First-principles data

According to PET-OMat-S (machine-learned potential), monoclinic CaZnP (space group C2/m, monoclinic) has a lowest Γ-point phonon frequency excluding acoustic modes (imaginary reported as negative) of 111.3 1/cm.